Simulation summary

| Formula | Symmetry | System | Method | Remark | Result |
|---|---|---|---|---|---|
| rhombohedral CaZr(SO4)3 | R3c | lanthanum at the calcium position | r2SCAN with HSE06 band edges | further charges may be stable | 0–0 transition energy for hole capture starting from charge state 0 4.25 eV; Franck-Condon shift d_FC for capture of a hole by a center of charge 0 1.18 eV; average phonon energy for hole capture in charge state 0 103 meV; classical nonradiative hole-trapping barrier (defect charge 0 before capture) 2.00 eV; emission peak energy for radiative hole capture in charge state 0 3.07 eV; emission linewidth at 300 K for hole capture by the 0 charge state 0.83 eV |
| Sc3InS6 | R3 | interstitial S | r2SCAN with HSE06 band edges | further charges may be stable | zero-phonon line energy E_ZPL for capture of an electron by the defect with charge +2 1.63 eV; d_FC (electron capture, initial charge state +2) 1.33 eV |
| chalcopyrite AgGaS2 | I-42d | sulfur self-interstitial | DD-RSH-CAM | - | zero-phonon line energy E_ZPL for capture of an electron by the defect with charge +1 2.14 eV; d_FC (electron capture, initial charge state +1) 0.39 eV; mean phonon energy E_ph for capture of an electron by the +1 charge state 44 meV; lower limit on the Huang–Rhys factor for electron capture by a center of charge +1 8.8; classical barrier for electron capture by multiphonon emission at a center of charge +1 1.99 eV; PL peak position for radiative electron capture by the +1 charge state 1.75 eV |
| rhombohedral CaY2ZrO6 | R3 | missing zirconium atom | r2SCAN with HSE06 band edges | - | zero-phonon line energy E_ZPL for capture of an electron by the defect with charge -3 3.73 eV; d_FC (electron capture, initial charge state -3) 1.15 eV; mean phonon energy E_ph for capture of an electron by the -3 charge state 48 meV; lower limit on the Huang–Rhys factor for electron capture by a center of charge -3 23.9; classical barrier for electron capture by multiphonon emission at a center of charge -3 1.45 eV; PL peak position for radiative electron capture by the -3 charge state 2.58 eV |
| Ca3(BO3)2 | R-3c | N on O's site | r2SCAN with HSE06 band edges | - | zero-phonon line energy E_ZPL for capture of an electron by the defect with charge 0 3.95 eV; d_FC (electron capture, initial charge state 0) 1.16 eV; mean phonon energy E_ph for capture of an electron by the 0 charge state 84 meV; lower limit on the Huang–Rhys factor for electron capture by a center of charge 0 13.8; classical barrier for electron capture by multiphonon emission at a center of charge 0 1.68 eV; PL peak position for radiative electron capture by the 0 charge state 2.79 eV |
| tetragonal CaGeO3 | I4_1/a | aluminum at the germanium position, crystallographic site 8d, x/a = 0, y/b = 0, z/c = 0.5 | r2SCAN with HSE06 band edges | further charges may be stable | zero-phonon line energy E_ZPL for capture of an electron by the defect with charge 0 3.41 eV; d_FC (electron capture, initial charge state 0) 1.23 eV; mean phonon energy E_ph for capture of an electron by the 0 charge state 60 meV; lower limit on the Huang–Rhys factor for electron capture by a center of charge 0 20.6; classical barrier for electron capture by multiphonon emission at a center of charge 0 0.96 eV; PL peak position for radiative electron capture by the 0 charge state 2.17 eV |
| monoclinic Pb3ZrTi2O9 | Cm | missing oxygen atom, Wyckoff position 2a (0.12, 0, 0.66) | r2SCAN with HSE06 band edges | further charges may be stable | 0–0 transition energy for hole capture starting from charge state 0 2.67 eV; Franck-Condon shift d_FC for capture of a hole by a center of charge 0 0.80 eV; average phonon energy for hole capture in charge state 0 41 meV; S (Huang–Rhys, lower bound) for h⁺ capture at q = 0 19.6; classical nonradiative hole-trapping barrier (defect charge 0 before capture) 1.10 eV; emission peak energy for radiative hole capture in charge state 0 1.87 eV |
| cubic BaLa2O4 | Fd-3m | missing barium atom | r2SCAN with HSE06 band edges | - | zero-phonon line energy E_ZPL for capture of an electron by the defect with charge -1 3.47 eV; d_FC (electron capture, initial charge state -1) 1.20 eV; mean phonon energy E_ph for capture of an electron by the -1 charge state 41 meV; lower limit on the Huang–Rhys factor for electron capture by a center of charge -1 29.0; classical barrier for electron capture by multiphonon emission at a center of charge -1 1.08 eV; PL peak position for radiative electron capture by the -1 charge state 2.28 eV |
| tetragonal ordered CaGe0.5Si0.5N2 | I-4 | carbon at the nitrogen position | r2SCAN with HSE06 band edges | - | zero-phonon line energy E_ZPL for capture of an electron by the defect with charge 0 3.11 eV; d_FC (electron capture, initial charge state 0) 0.73 eV; mean phonon energy E_ph for capture of an electron by the 0 charge state 67 meV; classical barrier for electron capture by multiphonon emission at a center of charge 0 1.93 eV; PL peak position for radiative electron capture by the 0 charge state 2.38 eV; emission FWHM at 300 K for electron capture in charge state 0 0.56 eV |
| 1T-PtS2 | - | fluorine at the sulfur position | r2SCAN+rVV10 with HSE06 band edges | - | zero-phonon line energy E_ZPL for capture of an electron by the defect with charge +1 0.76 eV; d_FC (electron capture, initial charge state +1) 0.07 eV; PL peak position for radiative electron capture by the +1 charge state 0.69 eV; emission FWHM at 300 K for electron capture in charge state +1 0.15 eV |
| 2H-WSe2 | P63/mmc | interstitial Ru | r2SCAN+rVV10 with HSE06 band edges | - | 0–0 transition energy for hole capture starting from charge state -1 0.90 eV; Franck-Condon shift d_FC for capture of a hole by a center of charge -1 0.10 eV; average phonon energy for hole capture in charge state -1 26 meV; S (Huang–Rhys, lower bound) for h⁺ capture at q = -1 3.9; classical nonradiative hole-trapping barrier (defect charge -1 before capture) 1.57 eV; emission peak energy for radiative hole capture in charge state -1 0.80 eV |
| monoclinic YSbS3 | P2_1/m | tellurium at the antimony position | r2SCAN+rVV10 with HSE06 band edges | further charges may be stable | 0–0 transition energy for hole capture starting from charge state -1 0.83 eV; Franck-Condon shift d_FC for capture of a hole by a center of charge -1 0.38 eV; average phonon energy for hole capture in charge state -1 24 meV; S (Huang–Rhys, lower bound) for h⁺ capture at q = -1 15.9; classical nonradiative hole-trapping barrier (defect charge -1 before capture) 0.14 eV; emission peak energy for radiative hole capture in charge state -1 0.45 eV |
| cubic Hf3GeO8 | P-43m | niobium at the hafnium position | r2SCAN with HSE06 band edges | - | 0–0 transition energy for hole capture starting from charge state 0 3.27 eV; Franck-Condon shift d_FC for capture of a hole by a center of charge 0 0.71 eV; average phonon energy for hole capture in charge state 0 79 meV; S (Huang–Rhys, lower bound) for h⁺ capture at q = 0 9.1; classical nonradiative hole-trapping barrier (defect charge 0 before capture) 2.29 eV; emission peak energy for radiative hole capture in charge state 0 2.55 eV |
| α-Ga2O3 | R-3c | magnesium at the gallium position | r2SCAN with HSE06 band edges | - | zero-phonon line energy E_ZPL for capture of an electron by the defect with charge 0 3.60 eV; d_FC (electron capture, initial charge state 0) 1.18 eV; mean phonon energy E_ph for capture of an electron by the 0 charge state 55 meV; lower limit on the Huang–Rhys factor for electron capture by a center of charge 0 21.4; classical barrier for electron capture by multiphonon emission at a center of charge 0 1.23 eV; PL peak position for radiative electron capture by the 0 charge state 2.42 eV |
| BaTi4O9 | Pmmn | interstitial Ti | r2SCAN with HSE06 band edges | further charges may be stable | 0–0 transition energy for hole capture starting from charge state +3 3.21 eV; Franck-Condon shift d_FC for capture of a hole by a center of charge +3 0.84 eV; average phonon energy for hole capture in charge state +3 77 meV; S (Huang–Rhys, lower bound) for h⁺ capture at q = +3 11.0; classical nonradiative hole-trapping barrier (defect charge +3 before capture) 1.66 eV; emission peak energy for radiative hole capture in charge state +3 2.37 eV |
| Ta2O3(TeO3)2 | P21/c | interstitial O | r2SCAN with HSE06 band edges | further charges may be stable | zero-phonon line energy E_ZPL for capture of an electron by the defect with charge +1 2.67 eV; d_FC (electron capture, initial charge state +1) 1.79 eV; mean phonon energy E_ph for capture of an electron by the +1 charge state 62 meV |
| cubic HfV2O7 | Pa-3 | silicon at the vanadium position | r2SCAN with HSE06 band edges | further charges may be stable | zero-phonon line energy E_ZPL for capture of an electron by the defect with charge 0 2.75 eV; d_FC (electron capture, initial charge state 0) 1.17 eV; mean phonon energy E_ph for capture of an electron by the 0 charge state 65 meV; lower limit on the Huang–Rhys factor for electron capture by a center of charge 0 18.1; classical barrier for electron capture by multiphonon emission at a center of charge 0 0.53 eV; PL peak position for radiative electron capture by the 0 charge state 1.58 eV |
| rhombohedral Na3Sn2ClF6 | R-3c | missing fluorine atom | r2SCAN with HSE06 band edges | - | 0–0 transition energy for hole capture starting from charge state 0 2.47 eV; Franck-Condon shift d_FC for capture of a hole by a center of charge 0 1.20 eV; average phonon energy for hole capture in charge state 0 36 meV; S (Huang–Rhys, lower bound) for h⁺ capture at q = 0 33.6; classical nonradiative hole-trapping barrier (defect charge 0 before capture) 0.34 eV; emission peak energy for radiative hole capture in charge state 0 1.27 eV |
| monoclinic ordered WSe0.5S1.5 | Pm | rhenium at the tungsten position, at (0.49, 0.5, 1.0) on the 1b Wyckoff position | r2SCAN+rVV10 with HSE06 band edges | - | 0–0 transition energy for hole capture starting from charge state 0 1.00 eV; Franck-Condon shift d_FC for capture of a hole by a center of charge 0 0.13 eV; average phonon energy for hole capture in charge state 0 21 meV; S (Huang–Rhys, lower bound) for h⁺ capture at q = 0 6.1; classical nonradiative hole-trapping barrier (defect charge 0 before capture) 1.51 eV; emission peak energy for radiative hole capture in charge state 0 0.88 eV |
| tetragonal Ba2YTaO6 | - | missing tantalum atom | r2SCAN with HSE06 band edges | further charges may be stable | zero-phonon line energy E_ZPL for capture of an electron by the defect with charge -1 2.64 eV; d_FC (electron capture, initial charge state -1) 2.77 eV; mean phonon energy E_ph for capture of an electron by the -1 charge state 44 meV; lower limit on the Huang–Rhys factor for electron capture by a center of charge -1 63.4; classical barrier for electron capture by multiphonon emission at a center of charge -1 0.00 eV |
| orthorhombic RbAgSe4 | P2_12_12_1 | nitrogen at the selenium position, Wyckoff position 4a (0.14, 0.36, 0.82) | r2SCAN+rVV10 with HSE06 band edges | - | 0–0 transition energy for hole capture starting from charge state -1 1.11 eV; Franck-Condon shift d_FC for capture of a hole by a center of charge -1 0.46 eV; average phonon energy for hole capture in charge state -1 26 meV; S (Huang–Rhys, lower bound) for h⁺ capture at q = -1 17.4; classical nonradiative hole-trapping barrier (defect charge -1 before capture) 0.24 eV; emission peak energy for radiative hole capture in charge state -1 0.66 eV |
| orthorhombic BaSi6ON8 | Imm2 | missing barium atom | r2SCAN with HSE06 band edges | - | zero-phonon line energy E_ZPL for capture of an electron by the defect with charge -1 3.93 eV; d_FC (electron capture, initial charge state -1) 0.92 eV; mean phonon energy E_ph for capture of an electron by the -1 charge state 89 meV; lower limit on the Huang–Rhys factor for electron capture by a center of charge -1 10.3; classical barrier for electron capture by multiphonon emission at a center of charge -1 2.46 eV; PL peak position for radiative electron capture by the -1 charge state 3.01 eV |
| β-Si3N4 | - | palladium interstitial defect | hybrid DFT (HSE06) | - | zero-phonon line energy E_ZPL for capture of an electron by the defect with charge +1 3.75 eV; mean phonon energy E_ph for capture of an electron by the +1 charge state 78 meV; classical barrier for electron capture by multiphonon emission at a center of charge +1 2.45 eV; PL peak position for radiative electron capture by the +1 charge state 2.89 eV; emission FWHM at 300 K for electron capture in charge state +1 0.64 eV |
| cubic ZrOS | P2_13 | erbium at the zirconium position | r2SCAN with HSE06 band edges | further charges may be stable | zero-phonon line energy E_ZPL for capture of an electron by the defect with charge 0 3.31 eV |